Simulation summary

When hole carriers in strontianite (strontium carbonate) is calculated with HSE06 + spin-orbit coupling, the Seebeck coefficient (1e+18 cm⁻³ doping, 900 K) is 805 μV K⁻¹, the Seebeck coefficient (1e+19 cm⁻³ doping, 900 K) is 607 μV K⁻¹, the Seebeck coefficient (1e+20 cm⁻³ doping, 900 K) is 408 μV K⁻¹ and the Seebeck coefficient (1e+21 cm⁻³ doping, 900 K) is 211 μV K⁻¹.